First-principles data

According to DFT-r2SCAN, hexagonal Zn6Nb2Ti (space group P6/mmm) has an absorption of a small sphere in water (400 to 700 nm) of 18 μm²/μm³ and an absorption of a small sphere in water (700 to 1350 nm) of 4.9 μm²/μm³.
At the DFT-r2SCAN level, PuMo2Si2C (space group P4/mmm) shows an absorption of a small sphere in water (400 to 700 nm) of 13 μm²/μm³ and an absorption of a small sphere in water (700 to 1350 nm) of 4.6 μm²/μm³.
According to DFT-r2SCAN, tetragonal Nb2ZrSi2 (space group P4/mbm) has an absorption of a small sphere in water (400 to 700 nm) of 12 μm²/μm³ and an absorption of a small sphere in water (700 to 1350 nm) of 4.3 μm²/μm³.
At the DFT-r2SCAN level, orthorhombic GaCuZr (space group Imm2) shows an absorption of a small sphere in water (400 to 700 nm) of 16 μm²/μm³ and an absorption of a small sphere in water (700 to 1350 nm) of 6.7 μm²/μm³.
At the DFT-r2SCAN level, tetragonal AlGa (space group I4_1/amd) shows an absorption of a small sphere in water (400 to 700 nm) of 1.8 μm²/μm³ and an absorption of a small sphere in water (700 to 1350 nm) of 0.76 μm²/μm³.
At the DFT-r2SCAN level, tetragonal VHfSb (space group I4/mmm) shows an absorption of a small sphere in water (400 to 700 nm) of 15 μm²/μm³ and an absorption of a small sphere in water (700 to 1350 nm) of 5.4 μm²/μm³.
According to DFT-r2SCAN, Sc4BiPSe2 (space group P2/m) has an absorption of a small sphere in water (400 to 700 nm) of 14 μm²/μm³ and an absorption of a small sphere in water (700 to 1350 nm) of 10 μm²/μm³.
According to DFT-r2SCAN, tetragonal AuCu2Ti2 (space group P4/mbm) has an absorption of a small sphere in water (400 to 700 nm) of 14 μm²/μm³ and an absorption of a small sphere in water (700 to 1350 nm) of 4.5 μm²/μm³.
At the r²SCAN+rVV10 level, La7Bi3N2 (space group I4/mmm) shows an absorption of a small sphere in water (400 to 700 nm) of 14 μm²/μm³ and an absorption of a small sphere in water (700 to 1350 nm) of 13 μm²/μm³.
According to r²SCAN+rVV10, orthorhombic Pd2Ba3Sb3 (space group Cmcm) has an absorption of a small sphere in water (400 to 700 nm) of 14 μm²/μm³ and an absorption of a small sphere in water (700 to 1350 nm) of 11 μm²/μm³.
According to DFT-r2SCAN, Ca3In8 (space group C2/m) has an absorption of a small sphere in water (400 to 700 nm) of 15 μm²/μm³ and an absorption of a small sphere in water (700 to 1350 nm) of 3.6 μm²/μm³.
According to DFT-r2SCAN, trigonal In3Pd4Hf2 (space group P-3m1) has an absorption of a small sphere in water (400 to 700 nm) of 15 μm²/μm³ and an absorption of a small sphere in water (700 to 1350 nm) of 6.3 μm²/μm³.
At the DFT-r2SCAN level, tetragonal GaAgSr2 (space group P4/mmm) shows an absorption of a small sphere in water (400 to 700 nm) of 35 μm²/μm³ and an absorption of a small sphere in water (700 to 1350 nm) of 8.3 μm²/μm³.
According to r²SCAN+U+rVV10, NiCrCl6 (space group P-31m) has an absorption of a small sphere in water (400 to 700 nm) of 2.8 μm²/μm³ and an absorption of a small sphere in water (700 to 1350 nm) of 5.3 μm²/μm³.
At the DFT-r2SCAN level, monoclinic AuPt2Ba2 (space group C2/c) shows an absorption of a small sphere in water (400 to 700 nm) of 16 μm²/μm³ and an absorption of a small sphere in water (700 to 1350 nm) of 5.8 μm²/μm³.
At the DFT-r2SCAN level, TiPd8Zn2 (space group C2/m) shows an absorption of a small sphere in water (400 to 700 nm) of 12 μm²/μm³ and an absorption of a small sphere in water (700 to 1350 nm) of 3.3 μm²/μm³.